Computed values

At the DFT (r2SCAN) level, Np2BrF6 (C2/m) shows a hole mass (along b) of 16 m_e and a hole mass (at 20° from [101]) of 17 m_e.

According to DFT (r2SCAN), orthorhombic TiGaAl4 (Cmc21, no. 36) has a quadrupole coupling size (Ga) of 13.7 MHz and a highest NQR line (Ga) of 7.60 MHz.

According to DFT (r2SCAN), LaNi2Cu10 (Fmmm) has a quadrupole coupling size (Ni) of 13.0 MHz and a highest NQR line (Ni) of 7.25 MHz.

According to r²SCAN+rVV10, monoclinic Tl2AgICl4 (P2/m, no. 10) has an electrons per atom (filled shells, Tl 6s) of 2.0, a band centre from the valence band top (filled shells, Tl 6s) of -3.61 eV, an electrons per atom (filled shells, Tl 6p) of 0.8, an electrons per atom (filled shells, Ag 4d) of 9.8, a band centre from the valence band top (filled shells, Ag 4d) of -2.24 eV and an electrons per atom (filled shells, I 5p) of 4.6.

At the DFT (r2SCAN) level, wolframite-type MgMoO4 (P2/c, no. 13) shows an electron density of states mass of 2.2 m_e, an effective density of conduction states at 300 K of 7.9e+19 per cm³, a distance to the next conduction band of 0.36 eV, a hole mass of 2.9 m_e, a hole density of states mass of 4.6 m_e and an effective density of valence states at 300 K of 2.5e+20 per cm³.

According to DFT (r2SCAN), orthorhombic La2Zn3Ge4 (Cmce, no. 64) has a states at the Fermi level per eV per atom of its element (La 5d) of 0.36, a states at the Fermi level per eV per atom of its element (La 4f) of 0.12, a states at the Fermi level per eV per atom of its element (Zn 3d) of 0.018, a states at the Fermi level per eV per atom of its element (Ge 4s) of 0.036 and a states at the Fermi level per eV per atom of its element (Ge 4p) of 0.48.

At the r²SCAN+D3(BJ) level, monoclinic Na2YScSe2S2 (P2/m, no. 10) shows a mean electronic relative permittivity of 5.448 and a long-wavelength refractive index (mean over directions) of 2.334.

According to hybrid DFT (HSE06), In2AlMoO6 (R3) has a theoretical least direct gap of 1.81 eV.

According to DFT (r2SCAN), cubic K4Sr4PtTi3Ru4O24 (P-43m, no. 215) has a largest atomic moment of 1.40 μB, a magnetisation of 0.15 T and a lead of parallel spins over the best other order of -102 meV per magnetic atom.

At the DFT (r2SCAN) level, La3AuZn2 (P4/mmm) shows a formation energy of -0.51 eV per atom.

At the DFT (r2SCAN) level, triclinic La3NiGeS7 (P1, no. 1) shows an energy above hull of 15 meV/atom, a cohesive energy of 5.18 eV/atom and a density of 4.67 g/cm³.

At the DD-PBE0 level, tetragonal BeZn3O4 (I-42m, no. 121) (under 2.5 GPa pressure) shows a theoretical smallest direct gap of 4.208 eV.

At the hybrid DFT (HSE06) level, BaRu3O12 (R3c) shows a sizes of the largest moments within atomic spheres (Ru) of 0.26 μB.

According to r²SCAN+rVV10, trigonal Sr2CaF6 (P3112, no. 151) has a shear modulus of 38 GPa and a Young's modulus of 98 GPa.

At the hybrid DFT (HSE06) level, monoclinic Lu6P3TeSe2 (C2/m, no. 12) shows a volume of 22.6 Å³ per atom.

At the r²SCAN+rVV10 level, orthorhombic In2Te (Cmcm, no. 63) shows a nearest neighbours (In–Te) of 3.05 Å.